{"formula": "HoNdK2Te4", "sg": "P2/m", "xc": "r2SCAN+rVV10 shifted to the HSE06 gap", "remark": "4f levels left out", "calculated absorption edge offset above Eg [eV]": 0.80, "direct absorption onset at α = 10 μm⁻¹ [eV]": 2.82, "absorption coefficient at 589 nm from direct transitions [per μm]": 0.12, "η_max of an ideal 0.5 μm thick solar cell (direct transitions only) [%]": 9.6}
{"formula": "RhSbTe", "sg": "Pca21", "xc": "r2SCAN shifted to the HSE06 gap", "calculated absorption edge offset above Eg [eV]": 0.33, "direct absorption onset at α = 10 μm⁻¹ [eV]": 1.44, "absorption coefficient at 589 nm from direct transitions [per μm]": 43, "η_max of an ideal 0.5 μm thick solar cell (direct transitions only) [%]": 17.0}
{"formula": "RbTb2CuS4", "sg": "Cmcm", "xc": "r2SCAN shifted to the HSE06 gap", "remark": "4f levels left out", "calculated absorption edge offset above Eg [eV]": 0.57, "direct absorption onset at α = 10 μm⁻¹ [eV]": 3.66, "absorption coefficient at 589 nm from direct transitions [per μm]": 0.041, "η_max of an ideal 0.5 μm thick solar cell (direct transitions only) [%]": 10.1}
{"formula": "ZrHSeI", "sg": "R3m", "xc": "r2SCAN+rVV10 shifted to the HSE06 gap", "calculated absorption edge offset above Eg [eV]": 0.38, "direct absorption onset at α = 10 μm⁻¹ [eV]": 2.69, "absorption coefficient at 589 nm from direct transitions [per μm]": 0.00, "η_max of an ideal 0.5 μm thick solar cell (direct transitions only) [%]": 8.4}